Calculated properties

At the r2SCAN+rVV10 level, K2NpTe3 [C2/m] shows an absolute value of the spin moment μ_S at the Np site (SOC included) of 3.12 μB. According to DFT (r2SCAN), a-W-Si-Zr-Ti (17 at.% Si, 13 at.% Zr and 9 at.% Ti, balance W) (remark: a learned potential made the glass; this method failed its lab check) has a thermal conductivity κ at 100 K of 1.75 W m⁻¹ K⁻¹, a thermal conductivity κ at 150 K of 2.48 W m⁻¹ K⁻¹, a thermal conductivity κ at 200 K of 3.20 W m⁻¹ K⁻¹, a thermal conductivity κ at 250 K of 3.91 W m⁻¹ K⁻¹, a thermal conductivity κ at 400 K of 6.07 W m⁻¹ K⁻¹ and a thermal conductivity κ at 500 K of 7.53 W m⁻¹ K⁻¹. According to DFT (r2SCAN), monoclinic PbV4Se8 [C2/m, monoclinic] has a Drude plasma energy ħΩ_p of 0.49 eV, an rms Fermi velocity ⟨v_F²⟩^(1/2) of 0.76 ×10⁵ m/s, a product of electrical resistivity ρ and carrier mean free path λ of 173 ×10⁻¹⁶ Ω m², a plasma frequency along the direction where it is lowest of 0.24 eV, a Drude plasma energy (maximum over directions) of 0.59 eV and a figure of merit ρλ along the optimal transport axis of 123 ×10⁻¹⁶ Ω m². At the r2SCAN+rVV10 level, CaGa4O7(100) on top of AlInAs2(001) [zincblende (100)] shows an interfacial work of separation of 0.953 J/m^2, a minimum atom–atom distance between film and substrate of 2.07 angstrom and an interface dipole potential of 1.12 eV. At the hybrid DFT (HSE06) level, trigonal ZnMnTeO6 [P-31c, trigonal] shows a calculated lowest direct bandgap of 3.84 eV and a calculated E_gap with SO coupling of 3.81 eV. According to r2SCAN+D3(BJ)-ATM, the monoclinic MgGaAs (001) surface [C2, monoclinic] (22.5 Å thick) (remark: doubtful: the cells may differ in a second way, such as a distortion that only some of them made, so their differences needn't come from the stated change) has a surface energy per unit area of 0.5 J/m^2. At the DFT (r2SCAN) level, hexagonal Ca2Mg3Cu [P63/mmc, hexagonal] shows a minimum Mg–Cu interatomic distance of 2.90 angstrom and a minimum Ca–Mg interatomic distance of 3.41 angstrom. At the r2SCAN with HSE06's shift level, non-crystalline Te-As-Sb (28 at.% As and 27 at.% Sb, balance Te) (remark: a learned potential made the glass; this method failed a lab check: Tauc gap, between like materials) shows a calculated optical gap E_opt from Tauc extrapolation of 0.561 eV.